Ag2 Cl8 Np1 Sr1 in P-1 was studied in r2SCAN+rVV10, where its m(Np) equals 2.86 μ_B.

Within r²SCAN, B4 Mn1 Nb5 Ru10 in P4/m is found to have a m(Mn) of 3.47 μ_B.

Within r2SCAN+U, Na3CoIn3O8 in R-3m is found to have a m(Co) of 1.15 μ_B.

Ag2 Ni1 Np1 O6 in R-3 was studied in r2SCAN+U, where its m(Ag) equals -0.14 μ_B, its m(Ni) equals 1.59 μ_B, its m(Np) equals 0.26 μ_B and its m(O) equals -0.11 μ_B.

Within r²SCAN, Na4ScPu3S8 in R-3m is found to have a m(Sc) of 0.04 μ_B and a m(Pu) of 4.72 μ_B.

Co5 Cr1 Mn6 in Cmmm was studied in r²SCAN, where its m(Cr) equals -2.86 μ_B.

Within r2SCAN+U, Tl2HgUI6 in P1 is found to have a m(U) of 2.06 μ_B.

Within r2SCAN+rVV10, Ba3GaO in Pm-3m is found to have a m(Ga) of 0.32 μ_B.